[r²SCAN+rVV10] amorphous Al52P27B21 oxide (remark: a learned potential made the glass): average BEC of Al = 2.77 e, average BEC of B = 2.16 e, average BEC of O = -1.60 e, average BEC of P = 3.49 e